Calculated properties

r2SCAN+U gives CoO<sub>2</sub> (Pnnm, #58) an α<sub>s</sub> (opaque sample) of 64 %, a visible light transmittance of a 10 nm film of 55 %, a width of the hyperbolic frequency range of 0.00 eV and an interband ε<sub>2</sub> averaged over 800–2500 nm of 12.
r2SCAN predicts that Hf2ZrNi4P4 (Pm) has an α<sub>s</sub> (opaque sample) of 49 %, a visible light transmittance of a 10 nm film of 23 %, a width of the hyperbolic frequency range of 0.00 eV and an interband ε<sub>2</sub> averaged over 800–2500 nm of 28.
r2SCAN predicts that Ba3ZnTe2O9 (P-3m1) has an α<sub>s</sub> (opaque sample) of 73 %, a visible light transmittance of a 10 nm film of 83 %, a width of the hyperbolic frequency range of 0.12 eV and an interband ε<sub>2</sub> averaged over 800–2500 nm of 9.8.
r2SCAN predicts that InScBa (P4/nmm, #129) has an α<sub>s</sub> (opaque sample) of 52 %, a visible light transmittance of a 10 nm film of 34 %, a width of the hyperbolic frequency range of 0.00 eV and an interband ε<sub>2</sub> averaged over 800–2500 nm of 22.
r2SCAN gives NbO<sub>2</sub> (C2/m, #12) an α<sub>s</sub> (opaque sample) of 72 %, a visible light transmittance of a 10 nm film of 51 %, a width of the hyperbolic frequency range of 0.06 eV and an interband ε<sub>2</sub> averaged over 800–2500 nm of 7.1.
r2SCAN predicts that Ag<sub>2</sub>S (P2<sub>1</sub>2<sub>1</sub>2<sub>1</sub>, #19) has an α<sub>s</sub> (opaque sample) of 67 %, a visible light transmittance of a 10 nm film of 44 %, a width of the hyperbolic frequency range of 0.00 eV and an interband ε<sub>2</sub> averaged over 800–2500 nm of 3.3.